Computed values

Mg$_{3}$Pt$_{6}$HgGa$_{2}$ (space group I4/mmm) by DFT (PBEsol) → volume of the conventional unit cell (48 atoms) 733.0 Å³, volume per atom 15.27 Å³